Calculated properties

Ga4Al2SbPAs4 in C2; GFN1-xTB (tight binding); unit cell volume 569.7 Å³; number of atoms in the cell 24